First-principles data

With r2SCAN, we obtain for InGeS (P4/nmm) a calculated energy gap of 0.0 eV.
Calculations on CoGe(BO3)2 (R-3) (at 600 K) with r²SCAN+U yield a third-order force as a percentage of the second-order force for classical thermal displacements of 17, a percent of heat-carrying phonon scattering due to four-phonon processes of 8 and a percentage of lattice thermal conductivity from wave-like tunnelling of 5.
Calculations on Nb4Sn2CN (P-3m1) with r2SCAN yield a N_4d(EF) of Nb in states/(eV·Nb atom) of 0.64, a N_5s(EF) of Sn in states/(eV·Sn atom) of 0.034, a N_5p(EF) of Sn in states/(eV·Sn atom) of 0.20, a N_2p(EF) of C in states/(eV·C atom) of 0.079 and a N_2p(EF) of N in states/(eV·N atom) of 0.14.
With r2SCAN, we obtain for WMo2GaB3 (Cmcm) a mean atomic volume of 11 Å^3/atom.
With r2SCAN, we obtain for Ti6NbSn (Amm2) a dNN(Ti–Ti) of 2.71 angstrom, a NN Ti–Nb separation of 2.76 angstrom and a NN Ti–Sn separation of 2.90 angstrom.
With optPBE-vdW, we obtain for Ag2SnSTeSe (Cc) a mean atomic volume of 30 Å^3/atom.
Calculations on non-crystalline Zn0.51Ga0.25Al0.12In0.12O1.245 with r²SCAN with HSE06's shift (remark: a learned potential made the glass) yield a refractive index (633 nm) of 1.949.
With r²SCAN+rVV10, we obtain for C22H40N4 (P-1) a NN H–N separation of 1.01 angstrom, a NN C–H separation of 1.08 angstrom and a NN C–N separation of 1.30 angstrom.
Calculations on La4Ni3Ag (Pmm2) with r2SCAN yield a mean Bader effective charge QB of La of 1.17 e, a mean Bader effective charge QB of Ni of -1.17 e and a mean Bader effective charge QB of Ag of -1.18 e.
Calculations on Sc6Al2N (Fm-3m) with r2SCAN yield a rigidity modulus of 54.4 GPa, a Young's modulus E of 134 GPa, a Poisson's ratio ν of 0.23, a crystallographic density Dx of 3.22 g/cm3, an incompressibility K of 82.9 GPa and a Ranganathan–Ostoja-Starzewski anisotropy index of 0.60.
With r2SCAN, we obtain for Co in place of Ni at the interface of NiSi2(111) on Si(111), type B (0.49×10¹⁴ per cm²) (remark: an idealized interface; this method failed its lab check) a bulk-to-interface segregation energy ΔE_seg (NiSi2 bulk reference) of 0.73 eV.
With r2SCAN, we obtain for Ti2PtC (R-3m) a density of states at the Fermi level with spin-orbit coupling of 0.57 per eV per atom and an E_coh with spin-orbit coupling of 6.42 eV per atom.